Calculated properties

According to PET-OMat-S (machine-learned potential), NaAuB2Te4 (space group I422) has a volume of the conventional unit cell (Z = 2) of 375.3 Å³.